Simulation summary

According to PBE, MoIrSiGe (#25) has a unit cell volume (Z = 3) of 171.6 Å³ and a volume per atom of 14.30 Å³.